DFT results

Calculations on Cd2 La1 Si2 in I4/mmm with r²SCAN yield a highest zone-centre vibrational wavenumber excluding the longitudinal-optical (LO) shift of 371 cm^-1, a lowest optic-mode frequency ω_opt,min of 80 cm^-1 and a frequency ω for in-phase motion of lanthanum and its periodic copies of 91 cm^-1.
Calculations on Ag2 Na1 in Fd-3m with r²SCAN yield a calculated density of 6.39 g/cm3, an E_coh per atom of 2.35 eV atom⁻¹ and a density of states at the Fermi level of 0.27 per eV per atom.
Calculations on Mg3 Si1 Sr1 in P4/nmm with phonons alone in r²SCAN, at 300 K yield a r2SCAN electron mean free path at 300 K of 13.0 nm.
With r²SCAN+rVV10, we obtain for LuAg3Sc2S6 in P-31m a static dielectric constant of 23.
Calculations on LaAcO2Te in I4mm with r²SCAN yield a calculated density of 7.40 g/cm3, a formation energy ΔEcp relative to the most competing phases of 6 meV atom⁻¹ and an E_coh per atom of 6.37 eV atom⁻¹.
With r²SCAN, we obtain for Co2 Ni1 Se2 in I4/mmm a magnetic moment of 1.0 μB per atom.
Calculations on Dy2 Ga5 Pd3 in Ibam with r²SCAN yield an E_f of -0.8 eV atom⁻¹.
Calculations on RbKTe in F-43m with PBEsol yield a compression modulus of 13 GPa.